Q: What does DFT (r2SCAN) give for oxygen in an interstitial position neighboring substitutional tin in diamond-cubic germanium (space group Fd-3m)?
A: The pair binding energy for Sn(Ge)[0] + Oᵢ[0] ⇌ (Sn(Ge)–Oᵢ)[0] (positive if bound) is -0.07 eV.

Task: estimate the r2SCAN + spin-orbit coupling result for p-type transport in RbZn₂(BO₃)Cl₂ (space group R32).
Answer: Seebeck coefficient (1e+18 cm⁻³ doping, 600 K) 732 μV K⁻¹, Seebeck coefficient (1e+19 cm⁻³ doping, 600 K) 534 μV K⁻¹, Seebeck coefficient (1e+20 cm⁻³ doping, 600 K) 336 μV K⁻¹ and Seebeck coefficient (1e+21 cm⁻³ doping, 600 K) 139 μV K⁻¹

Task: estimate the DFT (r2SCAN) result for Ba₃Mn₂RuO₉ (space group R-3m).
Answer: B0 111 GPa

Q: What does hybrid DFT (HSE06) give for Dy₃Si₂O₆Cl₅ (space group C2/m) (remark: 4f levels left out)?
A: The calculated band gap is 6.23 eV.

Q: What does PBEsol+U give for PuF₃ (plutonium(III) fluoride) (space group P6₃/mmc)?
A: The net magnetic moment μ is 1.25 μB/atom.

Task: estimate the DFT (r2SCAN) result for LaCu₆In₆ (space group Immm).
Answer: real part of the dielectric constant at a wavelength of 633 nm -9.7 and imaginary permittivity ε″ at 633 nm 32

Task: estimate the r2SCAN+U result for Cs₂RbCeCl₆ (space group Fm-3m).
Answer: n-type DOS effective mass 25 m₀, Nc at 300 K 3.1e+21 cm^-3, separation between the lowest conduction band and the next one of the same spin 0.00 eV, separation between Ec↑ and Ec↓ 0.83 eV, density of states effective mass of holes 21 m₀ and valence band effective density of states Nv at 300 K 2.5e+21 cm^-3

Q: What does DFT (PBEsol) give for DyAgCu4 (space group F-43m) (+1% biaxial strain in the (111) plane)?
A: The lattice parameter a is 7.054 Å, the theoretical density is 9.927 g/cc, the average nearest-neighbor distance is 2.606 Å, the shortest Ag–X distance (X in the first shell) is 2.884 Å, the d_max from Ag to its first coordination shell is 3.065 Å and the out-of-plane strain normal to (111) is -0.970 %.
Experiment gives unstrained DyAgCu4 (AuBe5 type, F-43m) a = 7.112 Å (powder, X-ray diffraction).